* Cr₂Rh₂C [R3̄m]: LAK (remark: doubtful: it includes the strain energy of another functional's geometry) heat of formation 0.17 eV atom⁻¹
* Cu₄FeGe₂S₇ [C2]: r2SCAN and PBEsol+U highest electromechanical coupling k² in the thickness-shear mode 0.0 %, maximum e31,f 0.05 C/m2, highest piezoelectric harvester figure of merit 0.02 GPa
* Ba₂CrMoO₆ [I4/mmm]: r2SCAN+U and HSE06 highest polar longitudinal optical phonon frequency 740 cm-1
* La₅Ge₃P [P6₃/mcm]: DFT-r2SCAN 400–700 nm absorption cross section per volume of a sphere in water in the small-particle limit 13 μm²/μm³, 700–1350 nm absorption cross section per volume of a sphere in water in the small-particle limit 5.6 μm²/μm³
* RbTlGeS3 [C2/m]: r2SCAN+rVV10 n-type DOS effective mass 1.7 m_e, effective conduction band density of states (300 K) 5.4e+19 per cm³, spacing of the two lowest CBs 0.88 eV, hole mass 1.2 m_e, density-of-states mass md* for holes 2.6 m_e, effective density of states in the valence band at room temperature 1.1e+20 per cm³
* BaIr₂Zn [R3m]: DFT-r2SCAN heat of formation -0.33 eV atom⁻¹
* TaWS₄ [Pmmn], 2D sheet, 3 layers: rVV10 cleaving energy 0.50 J m-2
* HfZrO₄ [Pc], Y–F defect pair (YZr–FO), an ordered alloy: DFT-HSE06 metastable ε(−1/0) − Ev 5.44 eV, metastable Ec − ε(−1/0) 0.14 eV, metastable ε(−2/−1) − Ev 5.42 eV, metastable Ec − ε(−2/−1) 0.17 eV
* Ba₂CaAl₂P₄ [C2/m], vacancy on the Ba sublattice (VBa): DFT-HSE06 (remark: further charges may be stable) ε(−2/0) − Ev 0.24 eV, Ec − ε(−2/0) 0.77 eV
* Gd₃YO₆ [R3̄], at 300 K: DFT-r2SCAN phonon thermal conductivity along the a axis 10 W/mK, LTC along the b-axis 10 W/mK, lattice thermal conductivity along the c axis 9.5 W/mK
* InGaZnO₄ [P2/m], oxygen–gallium divacancy (VO–VGa), an ordered alloy: PBE0 metastable ε(0/+1) − Ev 1.24 eV
* As₄SnS₈ [F4̄3m], at 4.5 GPa: TASK optical absorption threshold at 10 per micron 2.139 eV, 589 nm reflectivity 37.42 %, refractive index at a wavelength of 589 nm 4.114, optical constant k at λ = 589 nm 0.377, refractive index at a wavelength of 193 nm 1.511, optical constant k at λ = 193 nm 2.205